First-principles data

Calculations on Ni2Au intermetallic in C2/m with MACE-MPA-0 (machine-learned potential) yield a volume of the unit cell of 161.6 Å³ and a number of atoms in the cell of 12.
With PET-OMat-S (machine-learned potential), we obtain for SrGaSnH (strontium gallium tin hydride) in P3m1 a volume of the unit cell (Z = 1) of 89.66 Å³ and a volume per atom of 22.41 Å³.
Calculations on Al2ZnSiN4 in Imma with DFT (r2SCAN) yield a volume of the unit cell of 343.0 Å³ and a number of atoms in the cell of 32.
With PET-OMAD-S (machine-learned potential), we obtain for ordered AlP0.5As0.5 in P3m1 a volume of the unit cell of 86.54 Å³, a number of atoms in the cell of 4 and a volume per atom of 21.63 Å³.
With MACE-MPA-0 (machine-learned potential), we obtain for NbC (niobium carbide) in P-6m2 a volume of the unit cell of 23.51 Å³ and a number of atoms in the cell of 2.
With r2SCAN+U+rVV10, we obtain for KSrMoCl6 in P-31c a volume of the unit cell of 537.7 Å³ and a number of formula units Z of 2.
Calculations on ordered In0.5Ga0.5N in R3m with hybrid DFT (HSE06) yield a volume of the unit cell (hexagonal axes, 12 atoms) of 160.7 Å³.
With DFT (r2SCAN), we obtain for Mg11Cu4In9 intermetallic in Cmmm a volume of the unit cell of 977.8 Å³ and a number of formula units Z of 2.
With r2SCAN+U, we obtain for RbKNpO4 in I4mm a volume of the unit cell (Z = 2) of 253.4 Å³.
Calculations on Bi2ZnO4 in Pbcn with r2SCAN+D4 yield a volume of the unit cell of 449.4 Å³ and a number of formula units Z of 4.
With DFT (r2SCAN), we obtain for Sc2TeSe in P63/mmc a volume of the unit cell of 180.6 Å³, a number of formula units Z of 2 and a volume per atom of 22.58 Å³.
With DFT (PBEsol), we obtain for K6B2SbAsP2 in P1 a volume of the unit cell of 367.4 Å³ and a number of atoms in the cell of 12.
With MACE-MPA-0 (machine-learned potential), we obtain for NbTaSrLi2O7 in P4/nmm a volume of the unit cell of 297.9 Å³, a number of formula units Z of 2 and a volume per atom of 12.41 Å³.
Calculations on Si2CGe in Cm with PET-OMAD-S (machine-learned potential) yield a volume of the unit cell (Z = 4) of 236.9 Å³ and a volume per atom of 14.80 Å³.
With DFT (r2SCAN), we obtain for TaNbSe8 (tantalum niobium selenide) in P422 a volume of the unit cell of 229.1 Å³ and a number of formula units Z of 1.
With HSE06+D3, we obtain for AgPO2 in Pm a volume of the unit cell of 62.60 Å³ and a number of formula units Z of 1.
With DFT (r2SCAN), we obtain for Sr3PbTi2O9 (strontium lead titanium oxide) in P-3m1 a volume of the unit cell (Z = 1) of 194.5 Å³.
With HISS+SOC, we obtain for In3GaP4 (indium gallium phosphide) in P3m1 a volume of the unit cell of 191.0 Å³ and a number of formula units Z of 1.
Calculations on Pd2Te3 in R-3m with rVV10 yield a volume of the unit cell (hexagonal axes, 15 atoms) of 371.4 Å³.
With r2SCAN+rVV10, we obtain for SnZnSeTe in P-6m2 a volume of the unit cell of 275.2 Å³ and a number of atoms in the cell of 8.
With DFT (r2SCAN), we obtain for InGaNBi in Pmn21 a volume of the unit cell (8 atoms) of 178.1 Å³.
Calculations on H2Cd2O3 in P-3m1 with vdW-DF-cx yield a volume of the unit cell (7 atoms) of 77.40 Å³.
With DFT (r2SCAN), we obtain for BiKSSe in Cm a volume of the unit cell (Z = 8) of 926.6 Å³.
With r2SCAN+rVV10, we obtain for ScOBr in Pmmn a volume of the unit cell of 120.8 Å³, a number of atoms in the cell of 6 and a volume per atom of 20.14 Å³.
With SevenNet-0 (machine-learned potential), we obtain for Hf4CN2 in I4/mmm a volume of the unit cell (14 atoms) of 191.7 Å³.
Calculations on P in Pmna with rev-vdW-DF2 yield a volume of the unit cell of 74.62 Å³ and a number of atoms in the cell of 4.
Calculations on SnAuAgSrS4 in C2 with r2SCAN0 yield a volume of the unit cell of 399.1 Å³ and a number of formula units Z of 2.
Calculations on V4WRu in P4/mmm with DFT (r2SCAN) yield a volume of the unit cell of 81.68 Å³, a number of atoms in the cell of 6 and a volume per atom of 13.61 Å³.
With DFT (r2SCAN), we obtain for BaZnSn intermetallic in P4/nmm a volume of the unit cell of 183.4 Å³ and a number of atoms in the cell of 6.
With r2SCAN+U, we obtain for Mg3CoV16O36 (magnesium cobalt vanadium oxide) in I4 a volume of the unit cell of 1288 Å³ and a number of atoms in the cell of 112.
With DFT (r2SCAN), we obtain for In3AlSb2As2 in R3m a volume of the unit cell (hexagonal axes) of 726.1 Å³, a number of formula units Z of 3 and a volume per atom of 30.26 Å³.
With r2SCAN+rVV10, we obtain for TlAgZr2Se5 in P21/m a volume of the unit cell of 487.1 Å³, a number of atoms in the cell of 18 and a volume per atom of 27.06 Å³.